Simulation summary

[PBEsol+DMFT at 600 K, paramagnetic] SrMn₂O₄ (#20), double counting: following, kelvin: 600: paramagnetic DMFT band gap = 1.8 eV, largest screened local moment along one axis from paramagnetic DMFT = 3.9 μ_B, maximum root-mean-square z component of the instantaneous local moment in DMFT = 3.98 μ_B
[PBEsol+DMFT at 600 K with U = 8.7 eV and a fixed double counting, paramagnetic] NiZr₄S₈ (#156), u: 8.7, double counting: fixed, kelvin: 600: paramagnetic DMFT band gap = 0.0 eV, DMFT mass renormalization = 2.9, DMFT electronic specific heat coefficient per formula unit = 5.8 mJ/(mol K²), largest screened local moment along one axis from paramagnetic DMFT = 0.7 μ_B, maximum root-mean-square z component of the instantaneous local moment in DMFT = 1.05 μ_B